Computed values

With optB88-vdW, we obtain for Ag4SbAs in P4mm a conventional cell volume of 122.9 Å³ and a number of formula units Z of 1.